DFT results

r2SCAN gives orthorhombic LiGe<sub>2</sub>N<sub>3</sub> (Cmc2<sub>1</sub>) a hole Fröhlich mass of 2.5 m0 and a Fröhlich effective mass for electrons of 0.32 m0.
r2SCAN+U gives Ba3Ta2VO9 (P-3m1) (at 600 K) an intragranular κ<sub>lat</sub> along the a axis (grain size 100 nm) of 3.1 W/m-K, an intragrain lattice thermal conductivity along b for a grain size of 100 nm of 3.1 W/m-K and a single-grain lattice thermal conductivity κ<sub>l</sub> (c axis, 100 nm grain) of 2.6 W/m-K.